First-principles data

We ran r²SCAN+rVV10 on monoclinic copper magnesium indium telluride CuMgInTe3 [No. 8] and found that its volume of the unit cell is 372.7 Å³ and its number of formula units Z is 2.
When TaNb6Co6 [R-3m] is calculated with PBEsol, the volume of the unit cell (hexagonal axes, 39 atoms) is 538.7 Å³.
When cubic CaCu4Sn intermetallic [No. 216] is calculated with PBEsol+D3(BJ), the volume of the unit cell (Z = 4) is 347.4 Å³.
We ran r²SCAN+D3 on 1T-Nb2CS2 and found that its volume of the unit cell (Z = 1) is 79.65 Å³.
When rhombohedral cesium actinium bismuth sulfide Cs4Ac3BiS8 [No. 166] is calculated with r²SCAN+rVV10, the volume of the unit cell (hexagonal axes, Z = 3) is 1606 Å³.
We ran r2SCAN on CaMgRh2O5 [Pnma] and found that its volume of the unit cell (72 atoms) is 769.0 Å³.
We ran PET-OMat-S (machine-learned potential) on TiVGe [P4/nmm] and found that its volume of the unit cell is 91.31 Å³ and its number of atoms in the cell is 6.
When tetragonal lithium copper sulfide Li2CuS2 [No. 82] is calculated with PET-OMAD-S (machine-learned potential), the volume of the unit cell (20 atoms) is 322.6 Å³.
When trigonal SrMgIn2Zn2 intermetallic [No. 164] is calculated with HSE06, the volume of the unit cell (Z = 1) is 145.7 Å³ and the volume per atom is 24.28 Å³.
When tetragonal Mo3Pt2Cu3 intermetallic [No. 115] is calculated with PET-OMat-S (machine-learned potential), the volume of the unit cell is 114.6 Å³, the number of formula units Z is 1 and the volume per atom is 14.33 Å³.
We ran PET-MAD-S 1.6+D3(BJ) (machine-learned potential) on rhombohedral indium gallium oxide InGaO2 [No. 160] and found that its volume of the unit cell (hexagonal axes) is 176.3 Å³ and its number of formula units Z is 3.
When triclinic TeOF2 [No. 1] is calculated with rVV10, the volume of the unit cell (Z = 1) is 63.06 Å³ and the volume per atom is 15.77 Å³.
We ran r2SCAN on face-centered cubic Ir and found that its volume of the unit cell (4 atoms) is 56.80 Å³.
When LuTlPI [R3m] is calculated with PET-OMat-S+D3(BJ) (machine-learned potential), the volume of the unit cell (hexagonal axes, Z = 3) is 362.6 Å³.
When VB [Pnma] is calculated with HISS, the volume of the unit cell (8 atoms) is 69.65 Å³.
We ran PET-OMat-S (machine-learned potential) on rhombohedral magnesium hafnium selenide MgHfSe3 [No. 148] and found that its volume of the unit cell (hexagonal axes, 30 atoms) is 729.5 Å³ and its volume per atom is 24.32 Å³.
When rhombohedral RbAuC2N2 [No. 148] is calculated with PBE, the volume of the unit cell (hexagonal axes) is 1473 Å³ and the number of atoms in the cell is 54.
We ran PBEsol on TiRu [P4/mmm] and found that its volume of the unit cell is 28.26 Å³ and its number of formula units Z is 1.
We ran PBEsol on cubic Co2ZnSn intermetallic [No. 225] and found that its volume of the unit cell is 206.5 Å³ and its number of atoms in the cell is 16.
When tetragonal calcium yttrium selenide Ca2YSe [No. 129] is calculated with r2SCAN, the volume of the unit cell is 270.8 Å³ and the number of formula units Z is 2.
We ran PET-OMAD-S (machine-learned potential) on cubic barium strontium sulfide BaSr3S4 [No. 221] and found that its volume of the unit cell is 224.9 Å³ and its number of atoms in the cell is 8.
We ran PBEsol on FeSi-type OsSi [P213] and found that its volume of the unit cell is 107.1 Å³ and its number of atoms in the cell is 8.
We ran PET-OMat-S (machine-learned potential) on tetragonal iron cobalt lead carbide Fe3Co3Pb2C2 [No. 115] and found that its volume of the unit cell is 118.9 Å³, its number of formula units Z is 1 and its volume per atom is 11.89 Å³.
We ran PBEsol on monoclinic palladium nickel selenide PdNiSe4 [No. 10] and found that its volume of the unit cell is 109.2 Å³ and its number of atoms in the cell is 6.